NaYHgS3 (space group P2_1/m) / r²SCAN+rVV10 / formation energy: -1.46 eV atom⁻¹